Calculated properties

Crystal  Space group  Theory  Result
Pt$_2$Ba$_3$Sb$_2$  R-3m, rhombohedral  r²SCAN+rVV10  solar absorptivity of a planar surface 59 %; plasmonic quality factor −ε$_1$/ε$_2$ at 1064 nm 0.00; R(1064 nm) 50 %; visible light transmittance of a film 10 nm thick 55 %; reflectivity difference ΔR between polarisations at λ = 1064 nm 27 points; ratio of the second-largest to the largest principal plasma energy 1
KNa2Li2Bi4  I4/mmm  r²SCAN+rVV10  solar absorptivity of a planar surface 30 %; plasmonic quality factor −ε$_1$/ε$_2$ at 555 nm 6.18; R(555 nm) 72 %; reflectivity difference ΔR between polarisations at λ = 555 nm 71 points
GaPd$_2$Mg  Fm-3m, cubic  r2SCAN meta-GGA  solar absorptivity of a planar surface 25 %; plasmonic quality factor −ε$_1$/ε$_2$ at 633 nm 2.00; R(633 nm) 75 %; visible light transmittance of a film 10 nm thick 60 %; reflectivity difference ΔR between polarisations at λ = 633 nm 0 points; ratio of the second-largest to the largest principal plasma energy 1
PtCaSi  P2$_1$3, cubic  r2SCAN meta-GGA  solar absorptivity of a planar surface 47 %; plasmonic quality factor −ε$_1$/ε$_2$ at 633 nm 0.00; R(633 nm) 56 %; visible light transmittance of a film 10 nm thick 25 %